Calculated properties

formula  space group  case  functional  remark  result
zinc-blende cadmium telluride  -  P_Te-Vac_Te associate  HSE06  the host may rearrange around P_Te–v_Te(-1)  (+1/−1) charge transition level above the VBM 1.35 eV; (+1/−1) charge transition level below the CBM 0.16 eV
trigonal Cu2FeScO4  P-3m1  -  r2SCAN+U  -  nearest-neighbour bond length d(Cu–O) 1.82 angstrom; nearest-neighbour bond length d(Fe–O) 2.06 angstrom; nearest-neighbour bond length d(Sc–O) 2.09 angstrom